- Al2PtCoMo12 (Fm-3, No. 202): GGA-PBE unit cell volume (64 atoms) 975.5 Å³
- Ir3Ru (Pm-3m, No. 221): PET-OMAD-S (machine-learned potential) unit-cell volume 55.44 Å³, number of formula units Z 1, volume per atom 13.86 Å³
- alpha-Sn (Fd-3m): r2SCAN meta-GGA unit cell volume 283.4 Å³, number of atoms in the cell 8
- Be2SeS (P-4m2, No. 115): r2SCAN+D3(BJ) unit-cell volume 62.35 Å³, number of formula units Z 1, volume per atom 15.59 Å³
- In6ReO12 (R-3): r2SCAN meta-GGA conventional cell volume (hexagonal axes) 701.7 Å³, number of atoms in the cell 57, volume per atom 12.31 Å³
- ZnCdS2 (Pna2_1, No. 33): HSE06 hybrid DFT cell volume V 361.0 Å³, number of formula units Z 4, volume per atom 22.56 Å³
- InAl3NPAs2 (Pmm2, No. 25): GGA-PBEsol unit cell volume 158.7 Å³, number of formula units Z 1
- W3MoNb12 (I4/mmm, No. 139): MACE-MPA-0 (machine-learned potential) unit-cell volume (32 atoms) 561.7 Å³
- YTlS2 (P-3m1, No. 164): r2SCAN meta-GGA volume of the unit cell (Z = 1) 106.3 Å³, volume per atom 26.57 Å³
- WMoCa6O12 (R-3, No. 148): PET-MAD-S 1.6 (machine-learned potential) volume of the conventional unit cell (hexagonal axes) 830.0 Å³, number of formula units Z 3, volume per atom 13.83 Å³
- HgLi4P2 (R-3m, No. 166): GGA-PBEsol cell volume (hexagonal axes, Z = 3) 391.0 Å³
- Co4Fe (I4/m, No. 87): r2SCAN meta-GGA cell volume 110.1 Å³, number of atoms in the cell 10
- MgGeP2 (Cm): PET-OMat-S (machine-learned potential) volume of the conventional unit cell 185.1 Å³, number of atoms in the cell 8
- InGaSSe (P63mc): MACE-MPA-0+D3(BJ) (machine-learned potential) unit cell volume (8 atoms) 208.6 Å³
- NiMgAg2F6 (Fm-3m, No. 225): r2SCAN+U unit-cell volume 486.0 Å³, number of formula units Z 4
- HfPd5Mg6Br36 (P321, No. 150): HSEsol cell volume (Z = 1) 1380 Å³
- In4Rb2IClBr4 (Cmmm, No. 65): DFT-LDA conventional cell volume 826.2 Å³, number of formula units Z 2
- Al4NP2As (Amm2, No. 38): r2SCAN meta-GGA cell volume V (Z = 2) 290.0 Å³
- SnNaP (P6_3mc, No. 186): r2SCAN meta-GGA unit cell volume 157.7 Å³, number of formula units Z 2
- GeSnC2 (R3m, No. 160): PET-OMAD-S (machine-learned potential) conventional cell volume (hexagonal axes) 171.5 Å³, number of formula units Z 3
- CuAu-ordered GaAlN2: DFT-LDA conventional cell volume 42.73 Å³, number of formula units Z 1
- SnCd4S4Te (R3m, No. 160): r2SCAN meta-GGA cell volume V (hexagonal axes, 30 atoms) 674.5 Å³
- D022 Al3Hf: vdW-DF-cx volume of the conventional unit cell (Z = 2) 137.3 Å³
- Cd3HgMg8S12 (P1, No. 1): r2SCANh volume of the unit cell (24 atoms) 563.3 Å³, volume per atom 23.47 Å³
- Sn3GeO8 (Immm, No. 71): PBEsol+D3(BJ) unit cell volume 280.6 Å³, number of atoms in the cell 24, volume per atom 11.69 Å³
- MoNbCN (R3m, No. 160): PET-OMat-S (machine-learned potential) volume of the conventional unit cell (hexagonal axes) 131.1 Å³, number of atoms in the cell 12
- Sr2O4 (Cm, No. 8): r2SCAN meta-GGA conventional cell volume (12 atoms) 189.7 Å³
- AlZnAgSc (F-43m, No. 216): r2SCAN+rVV10 volume of the unit cell 267.5 Å³, number of formula units Z 4
- LaTh2H6 (I4/mmm): r2SCAN+rVV10 volume of the conventional unit cell 251.6 Å³, number of formula units Z 2
- Mg2HgSSe2 (P3m1, No. 156): MS-B86bl volume of the conventional unit cell (6 atoms) 160.2 Å³
- A15 GaV3: PET-OMat-S (machine-learned potential) unit-cell volume 109.7 Å³, number of formula units Z 2, volume per atom 13.71 Å³
- MoWCs3N5 (R3c, No. 161): HSE06 hybrid DFT conventional cell volume (hexagonal axes) 4250 Å³, number of formula units Z 18